compound & symmetry & theory & volume of the unit cell [Å³] & number of formula units Z \\
\hline
Ta2Te2O11 & Imm2, orthorhombic & r²SCAN & 555.6 & 2 \\